CTe₂ (Pbcn); rev-vdW-DF2; unit cell volume: 401.4 Å³; number of formula units Z: 4; volume per atom: 33.45 Å³
PdBaO₃ (P6₃/mmc); HSE06; unit cell volume (Z = 2): 147.8 Å³
V₂ZnTe₄ (I4₁/amd); r2SCAN+rVV10; unit cell volume: 734.4 Å³; number of atoms in the cell: 28
Ag (Fm3̄m); PBE; unit cell volume: 71.18 Å³; number of atoms in the cell: 4